Calculated properties

Crystal  Symmetry  Functional  Result  experimental value
ilmenite-type LiTaO3  R-3  HSE06, on the structure from PBE0  high-frequency dielectric constant (HSE06) 3.67  LiTaO3 (R3c): electronic permittivity = 4.75 (single crystal, at 500 nm, along c, square of index near 500 nm, not long-wavelength limit)
calcium fluosilicate  Fm-3m  GW (G0W0 from PBE)  computed lowest direct bandgap 11.66 eV  -